When TiWAlC (P-6m2) (on the lattice of HfWAlC) is calculated with PBEsol, the electronic DOS in a window of about ±0.2 eV centered on the Fermi energy is 0.516 states/eV per atom.

We ran PET-MAD-S 1.6 (machine-learned potential) on Cd3S2Se (I-4m2) and found that its V/N is 26.5 A^3/atom.

We ran r2SCAN+rVV10 on KPt2ScS6 (P-31m) and found that its net magnetic moment μ is 0.00 μB/atom.

When antiperovskite Co3ZnN is calculated with r2SCAN, the maximum local moment m_max is 1.18 μB, the saturation magnetization is 0.81 T, the magnitude of the spin polarisation P at the Fermi energy is 35 % and the energy of the lowest non-ferromagnetic order relative to the ferromagnetic state is 42 meV per magnetic atom.

When terbium trihydride (Fm-3m) is calculated with r2SCAN (remark: 4f levels left out), the computed CBM − VBM energy difference with spin-orbit interaction (negative for overlap) is -0.30 eV.

We ran PBE+D3(BJ) on rock-salt BaTe (Fm-3m) (+2% biaxial strain in the (110) plane, other dimensions held) and found that its harmonic mean of the directional hole effective masses is 0.289 m₀, its strain-induced change in total energy is 7.996 meV/atom and its average in-plane stress (tensile positive) is 1.435 GPa.

When β-magnesium arsenide (biaxially strained by +1% in the (10-10) plane) is calculated with PBEsol (remark: doubtful), the average high-frequency dielectric constant is 11.26 and the polarization-averaged long-wavelength refractive index is 3.356.

We ran MACE-MPA-0 (machine-learned potential) on W2Mo5 (C2/m) and found that its Hill shear modulus is 124.2 GPa, its isotropic Young's modulus in the Voigt–Reuss–Hill (VRH) scheme is 330.7 GPa, its Voigt-Reuss-Hill Poisson ratio ν_VRH is 0.332, its polycrystalline longitudinal elastic wave velocity vl is 6.218 km s⁻¹, its transverse wave speed cT in a polycrystalline solid is 3.122 km s⁻¹ and its elastic-constant Debye temperature TD is 415.6 K.

We ran HSE06 on Hf2TiSiO8 (I-4m2) (shear strain of +1.2% between the [110] and [001] directions) and found that its computed lowest direct bandgap is 5.549 eV.

When NbPdSn (F-43m) is calculated with PBEsol, the ΔHf is -0.14 eV atom⁻¹.

We ran PBEsol on TaRuRhCo (Pmmm) and found that its lowest zone-center optical phonon frequency (negative if imaginary) is 137.2 cm⁻¹.

When Lu3IrO6 (R-3) is calculated with HSE06, the computed minimum direct energy gap is 3.97 eV.

When AgCu2Sn (P-6m2) is calculated with PBEsol, the a-axis lattice constant is 4.085 angstrom, the c-axis length is 4.800 angstrom, the density is 8.469 g/cm^3 and the average nearest-neighbor distance is 2.517 angstrom.

Experiment gives SrSe (NaCl structure, Fm-3m) at ambient pressure a smallest direct gap of 4.47 eV (2 K, at X). We ran PBE0 on rock-salt SrSe (Fm-3m) (at 2 GPa) and found that its computed lowest direct bandgap is 4.721 eV.

When TlAgI2 (I4/mcm) is calculated with HSE06, the computed energy gap is 2.05 eV.

We ran r2SCAN on Sc3CoAl3Si2 (P-62m) and found that its shear elastic modulus is 92 GPa and its elastic modulus is 218 GPa.